Simulation summary

orthorhombic TaPt2 in Immm, No. 71 by PBEsol → cell volume (Z = 2) 93.34 Å³, volume per atom 15.56 Å³
rhombohedral MgCdTe2 in R3m, No. 160 by PBEsol → cell volume (hexagonal axes) 406.0 Å³, number of formula units Z 3
SrAg2GeS3Se in P1 by PBEsol → cell volume (8 atoms) 179.8 Å³
cubic As2Pb2O7 in Fd-3m, No. 227 by r2SCAN → cell volume 1095 Å³, number of atoms in the cell 88
Ga3AlP2N2 in Cmm2 by PBEsol → cell volume 243.6 Å³, number of atoms in the cell 16
tetragonal TaMoCo5Rh in P4/mmm, No. 123 by r2SCAN → cell volume 95.57 Å³, number of formula units Z 1
Sr in Fm-3m by SevenNet-0 (machine-learned potential) → cell volume (4 atoms) 219.5 Å³
cubic VMnFeSn in F-43m, No. 216 by HSE06 → cell volume 205.4 Å³, number of formula units Z 4, volume per atom 12.84 Å³
hexagonal Rh3In in P6_3/mmc, No. 194 by SevenNet-0 (machine-learned potential) → cell volume 125.7 Å³, number of atoms in the cell 8
Fe2Co in P-1 by r2SCAN → cell volume (6 atoms) 68.58 Å³
Ca2Bi2O7 in C2/m by PBEsol → cell volume 381.8 Å³, number of formula units Z 2, volume per atom 17.35 Å³
Fe5O6 in Cmc21 by r2SCAN+U → cell volume (44 atoms) 449.2 Å³
TaNiCu in P-6m2 by HSE06 → cell volume (Z = 1) 39.63 Å³
Nb4SnC2P in P-6m2 by PBEsol → cell volume (8 atoms) 115.5 Å³
orthorhombic ZrV2Nb3 in Imm2, No. 44 by r2SCAN → cell volume 416.8 Å³, number of formula units Z 4
MgSb2 in Immm by r2SCAN+rVV10 → cell volume (Z = 4) 310.3 Å³, volume per atom 25.86 Å³
orthorhombic K3H2F in Immm, No. 71 by LDA → cell volume (12 atoms) 224.6 Å³
tetragonal Ti3Mo2Cu in P4/mmm, No. 123 by r2SCAN → cell volume (Z = 1) 91.92 Å³
orthorhombic BaSc4Ru2Sn in Cmcm, No. 63 by r2SCAN+rVV10 → cell volume 752.0 Å³, number of atoms in the cell 32, volume per atom 23.50 Å³
orthorhombic Ta3V in Cmmm, No. 65 by PET-MAD-S 1.6 (machine-learned potential) → cell volume 136.3 Å³, number of formula units Z 2
hexagonal close-packed Ir by SevenNet-l3i5 (machine-learned potential) → cell volume (2 atoms) 29.10 Å³
monoclinic V2SiO6 in P2_1/c, No. 14 by r2SCAN+U → cell volume (36 atoms) 430.2 Å³
Ba2Pb2P2O in I4/mmm by PBEsol → cell volume 380.3 Å³, number of formula units Z 2
cubic MgNb3O3 in Pm-3m, No. 221 by r2SCAN → cell volume 82.60 Å³, number of formula units Z 1